First-principles data

We ran r²SCAN on Ti<sub>2</sub>MnB<sub>2</sub> in P4/mbm, No. 127 and found that its energy above hull is 0.0 meV/atom, its cohesive energy is 5.74 eV/atom, its states at Fermi level is 0.26 per eV per atom, its unenhanced Sommerfeld coefficient is 3.05 mJ/(mol K²) and its density is 5.54 g/cm³.

We ran first-order quasi-harmonic phonons in HSE06 (with r²SCAN's k-mesh correction) on SrMo2O7 in P21/c and found that its mean linear thermal expansion at 300 K by HSE06 is 37.3 10⁻⁶/K, its mean Grüneisen parameter at 300 K by HSE06 is 0.76, its thermal pressure coefficient at 300 K by HSE06 is 1.38 MPa/K, its heat capacity at constant pressure at 300 K by HSE06 is 191 J/(mol K), its volume at 300 K with vibrations by HSE06 is 17.48 Å³ per atom and its share of the positive part of the expansion at 300 K that modes with a negative Grüneisen parameter cancel, by HSE06 is 6 %.

When La<sub>2</sub>Ga<sub>2</sub>Ge in C2/m, No. 12 is calculated with r²SCAN, the energy above hull is 92 meV/atom, the cohesive energy is 4.27 eV/atom, the states at Fermi level is 0.55 per eV per atom, the unenhanced Sommerfeld coefficient is 6.45 mJ/(mol K²) and the density is 6.41 g/cm³.

We ran PET-OMAD-S (machine-learned potential) on AlGa<sub>2</sub>N<sub>3</sub> in Imm2, No. 44 and found that its lowest optical phonon at the zone centre (negative if imaginary) is 169.4 cm⁻¹, its mean linear thermal expansion coefficient at 300 K is 3.793 10⁻⁶/K, its mean Grüneisen parameter at 300 K is 0.822, its heat capacity at constant pressure at 300 K is 102.84 J/(mol K) and its entropy at 298.15 K is 88.68 J/(mol K).

We ran r²SCAN on Sr<sub>2</sub>Ni<sub>4</sub>Ga<sub>3</sub>Sn in P-4m2, No. 115 and found that its energy above hull is 118 meV/atom, its cohesive energy is 3.78 eV/atom, its states at Fermi level is 0.56 per eV per atom, its unenhanced Sommerfeld coefficient is 13.1 mJ/(mol K²), its density is 6.68 g/cm³ and its formation energy with spin-orbit coupling is -0.378 eV/atom.

We ran r²SCAN on KSmHP<sub>3</sub>O<sub>10</sub> in P-1, No. 2 and found that its vibrational entropy (50 K) is 26 J/(mol K), its vibrational entropy (100 K) is 82 J/(mol K), its vibrational entropy (200 K) is 189 J/(mol K), its vibrational entropy (298 K) is 278 J/(mol K), its vibrational entropy (600 K) is 483 J/(mol K) and its vibrational entropy (1000 K) is 664 J/(mol K).

When Ca<sub>9</sub>Sn<sub>3</sub>N<sub>2</sub> in P-3m1, No. 164 is calculated with r²SCAN, the isochoric heat capacity (50 K) is 108 J/(mol K), the isochoric heat capacity (100 K) is 214 J/(mol K), the isochoric heat capacity (200 K) is 295 J/(mol K), the isochoric heat capacity (298 K) is 322 J/(mol K), the isochoric heat capacity (600 K) is 342 J/(mol K) and the isochoric heat capacity (1000 K) is 347 J/(mol K).

When PdGa2Sn in P21/m is calculated with r²SCAN, the energy above hull is 143 meV/atom, the cohesive energy is 3.46 eV/atom, the states at Fermi level is 0.35 per eV per atom, the unenhanced Sommerfeld coefficient is 3.32 mJ/(mol K²), the density is 8.12 g/cm³ and the formation energy with spin-orbit coupling is -0.197 eV/atom.

We ran r²SCAN+rVV10 on GaIrS3 in P21/m and found that its vibrational entropy (50 K) is 11.5 J/(mol K), its vibrational entropy (100 K) is 37.0 J/(mol K), its vibrational entropy (200 K) is 90.0 J/(mol K), its vibrational entropy (298 K) is 131.0 J/(mol K), its vibrational entropy (600 K) is 212.0 J/(mol K) and its vibrational entropy (1000 K) is 274.5 J/(mol K).

When ZrPd<sub>9</sub>Al<sub>2</sub> in P4/mmm, No. 123 is calculated with r²SCAN, the energy above hull is 22 meV/atom, the cohesive energy is 4.85 eV/atom, the states at Fermi level is 0.52 per eV per atom, the unenhanced Sommerfeld coefficient is 14.6 mJ/(mol K²) and the density is 10.16 g/cm³.

When V<sub>2</sub>NiRh in Cmcm, No. 63 is calculated with PBEsol+DMFT, the electronic heat capacity coefficient γ is 18.008 mJ/(mol K²).

When Ti6MoRu in I4/mmm is calculated with r²SCAN, the energy above hull is 50 meV/atom, the cohesive energy is 5.20 eV/atom, the states at Fermi level is 0.83 per eV per atom, the unenhanced Sommerfeld coefficient is 15.76 mJ/(mol K²) and the density is 6.17 g/cm³.

When NiMnSe<sub>3</sub> in R-3, No. 148 is calculated with r²SCAN, the energy above hull is 82 meV/atom, the cohesive energy is 3.58 eV/atom, the states at Fermi level is 0.16 per eV per atom, the unenhanced Sommerfeld coefficient is 1.95 mJ/(mol K²) and the density is 6.13 g/cm³.

We ran r²SCAN, harmonic, at constant volume on Ca<sub>2</sub>TiSnSi<sub>2</sub>O<sub>10</sub> in P-1, No. 2 (element: Ca) and found that its harmonic heat capacity at 298 K by r2SCAN is 278 J/(mol K).

We ran r²SCAN on Cu<sub>3</sub>Au<sub>4</sub>Zn<sub>2</sub> in C2/m, No. 12 and found that its energy above hull is 3 meV/atom, its cohesive energy is 3.28 eV/atom, its states at Fermi level is 0.24 per eV per atom, its unenhanced Sommerfeld coefficient is 5.13 mJ/(mol K²), its density is 13.95 g/cm³ and its formation energy with spin-orbit coupling is -0.146 eV/atom.

We ran r²SCAN on NbPdAl<sub>2</sub> in P4/mmm, No. 123 and found that its energy above hull is 70 meV/atom, its cohesive energy is 5.07 eV/atom, its states at Fermi level is 0.35 per eV per atom, its unenhanced Sommerfeld coefficient is 3.36 mJ/(mol K²) and its density is 6.82 g/cm³.